Simulation summary

We ran r2SCAN on La4MnOSe6 (P63mc) and found that its lattice vibrational entropy at 50 K is 71 J/(mol K), its lattice vibrational entropy at 100 K is 190 J/(mol K), its lattice vibrational entropy at 200 K is 362 J/(mol K), its lattice vibrational entropy at 298 K is 474 J/(mol K), its lattice vibrational entropy at 600 K is 678 J/(mol K) and its lattice vibrational entropy at 1000 K is 830 J/(mol K).
When wurtz-stannite Li2CdSnS4 is calculated with r2SCAN, the lattice vibrational entropy at 50 K is 29.6 J/(mol K), the lattice vibrational entropy at 100 K is 78.4 J/(mol K), the lattice vibrational entropy at 200 K is 165.6 J/(mol K), the lattice vibrational entropy at 298 K is 232.8 J/(mol K), the lattice vibrational entropy at 600 K is 363.2 J/(mol K) and the lattice vibrational entropy at 1000 K is 463.2 J/(mol K).
When SrLaAlO4 (lanthanum strontium aluminate) (I4mm) is calculated with r2SCAN, the lattice vibrational entropy at 50 K is 7.0 J/(mol K), the lattice vibrational entropy at 100 K is 32.2 J/(mol K), the lattice vibrational entropy at 200 K is 90.3 J/(mol K), the lattice vibrational entropy at 298 K is 140.7 J/(mol K), the lattice vibrational entropy at 600 K is 247.8 J/(mol K) and the lattice vibrational entropy at 1000 K is 333.2 J/(mol K).
We ran r2SCAN on SrZnSbF (P4/nmm) and found that its lattice vibrational entropy at 50 K is 21.2 J/(mol K), its lattice vibrational entropy at 100 K is 58.4 J/(mol K), its lattice vibrational entropy at 200 K is 114.8 J/(mol K), its lattice vibrational entropy at 298 K is 152.0 J/(mol K), its lattice vibrational entropy at 600 K is 220.0 J/(mol K) and its lattice vibrational entropy at 1000 K is 270.8 J/(mol K).